Computed values

According to DFT (r2SCAN), Pr2CuGe6H4 (space group C2/m) (remark: 4f moments left out) has a total spin moment of 0.00 μB/formula unit. According to DFT (r2SCAN), Ga2Cu3Sc (space group P63/mmc) has a total spin moment of 0.00 μB/formula unit. According to DFT (r2SCAN), Zr2TaFe6 (space group R-3m) has a total spin moment of 11.54 μB/formula unit. At the DFT (r2SCAN) level, HfRaO3 (space group Pm-3m) shows a total spin moment of 0.00 μB/formula unit. At the DFT (r2SCAN) level, RuFe4Mn (space group F-43m) shows a total spin moment of 7.3 μB/formula unit. At the r2SCAN+D3(BJ) level, PtVS4 (space group P2/m) (remark: another spin order may be lower) shows a total spin moment of 1.15 μB/formula unit. At the DFT (r2SCAN) level, SmLaO2I2 (space group Pmma) (remark: 4f moments left out) shows a total spin moment of 0.00 μB/formula unit. At the DFT (LDA) level, CoAlF6 (space group R-3) (remark: another spin order may be lower) shows a total spin moment of 4.0 μB/formula unit. At the r2SCAN+rVV10 level, ZnGeAs2 (zinc germanium arsenide) (space group Pmc21) shows a total spin moment of 0.00 μB/formula unit. According to DFT (r2SCAN), Zn16S15 (space group I-43m) has a total spin moment of 0.00 μB/formula unit. According to DFT (r2SCAN), L21 MnFe2Si has a total spin moment of 0.00 μB/formula unit. According to HISS, Pt6Ni5Si (space group Cmmm) (remark: doubtful: the run may have ended in a false, metastable or unconverged electronic or spin state; another spin order may be lower) has a total spin moment of 6.19 μB/formula unit. At the DFT (r2SCAN) level, Sr2Sb2O2Se3 (space group C2/m) shows a total spin moment of 0.00 μB/formula unit. At the DFT (r2SCAN) level, CoFe2Mn6 (space group Amm2) shows a total spin moment of 3.32 μB/formula unit. At the r2SCAN+rVV10 level, RuReCl6 (space group P-31m) shows a total spin moment of 0.00 μB/formula unit. According to DFT (PBE), La4FeCuO8 (space group Cmmm) (remark: another spin order may be lower) has a total spin moment of 3.00 μB/formula unit.